CaFe<sub>2</sub>MgO<sub>12</sub>Ti<sub>4</sub> (No. 71)
functional: r2SCAN+U
volume per atom: 10.4 A^3/atom

Na3Cr3VO8 (C2)
functional: r2SCAN+U
valence-band separation E<sub>v1</sub> − E<sub>v2</sub> within the VBM spin channel: 0.33 eV

CoF<sub>5</sub>Y (No. 15)
functional: r2SCAN+U
11 component of the elastic stiffness tensor in Voigt notation: 210 GPa
12 component of the elastic stiffness tensor in Voigt notation: 40.8 GPa
13 component of the elastic stiffness tensor in Voigt notation: 69.1 GPa
22 component of the elastic stiffness tensor in Voigt notation: 150 GPa
23 component of the elastic stiffness tensor in Voigt notation: 76.2 GPa
33 component of the elastic stiffness tensor in Voigt notation: 138 GPa

Ba<sub>4</sub>Bi<sub>3</sub>O<sub>11</sub> (No. 38)
functional: DFT (r2SCAN)
daylight transmittance of a 10 nm film: 75 %
spectral width of the indefinite-permittivity range: 0.32 eV
⟨ε<sub>2</sub>^inter⟩ (800–2500 nm): 1.0

amorphous Ti<sub>28</sub>W<sub>28</sub>Co<sub>27</sub>N<sub>17</sub> (at.%)
functional: DFT (r2SCAN)
remark: a learned potential made the glass
harmonic vibrational heat capacity per unit mass at 500 K: 0.284 J/g·K
harmonic vibrational heat capacity per unit mass at 600 K: 0.289 J/g·K

C4H12Cl6O4Ta2 (P-1)
functional: HSE06+D3
computed E<sub>g</sub>: 4.59 eV

Pt<sub>7</sub>Sn (No. 225), Ni<sub>Pt</sub> (next to 12 Pt), 1 in 28
functional: HSE12
remark: doubtful
total spin magnetic moment of the cell: 8.972 μ_B

Ba6N3IBr2 (P-3m1)
functional: DFT (r2SCAN)
r2SCAN band gap without spin-orbit coupling: 1.27 eV

Al<sub>7</sub>Sr<sub>2</sub> (No. 164)
functional: DFT (r2SCAN)
Sr 4d contribution to N(E<sub>F</sub>) in states per eV per Sr atom: 0.50
Al 3p contribution to N(E<sub>F</sub>) in states per eV per Al atom: 0.30

InNi<sub>4</sub>Y<sub>4</sub> (No. 12)
functional: DFT (r2SCAN)
real dielectric function ε<sub>1</sub>(633 nm): -5.7
absorptive part ε<sub>2</sub> of the complex permittivity for 633 nm light: 20

Au<sub>2</sub>CaGa<sub>2</sub>Sr (No. 164), -3% uniaxial strain along [0001]
functional: DFT (r2SCAN)
unit cell dimension a: 4.596 angstrom
lattice parameter c: 7.499 angstrom
mass density: 8.001 g/cm³
nearest-neighbor distance averaged over all atoms: 2.854 angstrom
shortest Ca–neighbor distance in the first coordination shell: 3.110 angstrom
maximum first-shell Ca–neighbour separation r<sub>max</sub>: 3.115 angstrom

Bi<sub>3</sub>Pt<sub>2</sub>Te (No. 4)
functional: r2SCAN+rVV10
ρ × λ (worst axis): 26.1 ×10⁻¹⁶ Ω m²